First-principles data

Calculations on Na<sub>2</sub>Ti<sub>3</sub>O<sub>7</sub> [#11] with HSEsol yield a unit-cell volume (Z = 2) of 282.7 Å³.